Simulation summary

DFT (PBEsol) predicts that AgCu5 (Cmmm) has a θ$_{D}$ from elastic constants of 332.4 K.
DFT (PBEsol) predicts that SrPtH2 (R-3m) has a lowest zone-center optical phonon frequency (negative if imaginary) of 89.27 cm-1.
HSE06 with spin–orbit coupling gives CB electrons in cristobalite-like GeSe$_{2}$ (No. 122) a Seebeck coefficient at 600 K and a carrier concentration of 1e+18 cm⁻³ of -590 μV/K, a Seebeck coefficient at 600 K and a carrier concentration of 1e+19 cm⁻³ of -393 μV/K, a Seebeck coefficient at 600 K and a carrier concentration of 1e+20 cm⁻³ of -205 μV/K and a Seebeck coefficient at 600 K and a carrier concentration of 1e+21 cm⁻³ of -86 μV/K.
r2SCAN meta-GGA predicts that intermetallic ZrPd$_{6}$Sn (No. 123) has a compression modulus of 174 GPa.